Simulation summary

compound  space group  system  functional  remark  calculated Eg [eV]  experiment
LaYS3 (lanthanum yttrium sulfide)  P21/m  (001) face, 15.6 Å film  HSE06 hybrid DFT  -  2.06  -
V2SiO4  Fd-3m  -  r²SCANh  -  2.79  -
CeRuAsO  P4/nmm  -  r2SCAN meta-GGA  -  0.00  -
RbAg2Se2  Cm  -  r2SCAN meta-GGA  -  0.55  -
CsCaI3 (caesium calcium iodide)  R-3c  -  r2SCAN meta-GGA  -  4.36  -
wurtzite boron nitride  -  +0.5% biaxial strain in the (11-20) plane  revM11  -  11.92  unstrained BN (phase not stated): band gap 6.4 eV (300 K, indirect)
GdSb5O12  R-3m  -  HSE06 hybrid DFT  -  4.68  -
Y3ScC2  R-3m  -  HSE06 hybrid DFT  -  0.00  -
Ag2HgSiO4  Fmm2  -  HSE06 hybrid DFT  -  1.17  -
HgSiTe  Pmmn  on the lattice of HgSiSe  HSE06 hybrid DFT  doubtful: it relaxed to a cell whose proportions differ from the given one's by over 8%  0.00  -
BiNiIO6  P-31c  -  HSE06 hybrid DFT  -  2.99  -
Ge2Si  P3m1  -0.75% biaxial strain in the (0001) plane  QSGW  -  0.99  -
Zn2GaAl3O8  R-3m  +2.4% biaxial strain in the (0001) plane  BLYP+U  -  3.72  -
Pb3Hg3SeTe4S  Cm  -  HSE06 hybrid DFT  -  0.88  -
Ga7Al5  C2/m  -  r2SCAN meta-GGA  -  0.00  -
Cs3RbSn4Bi2Sb2  Cm  1 + 1 superlattice  r²SCAN-L  -  0.26  -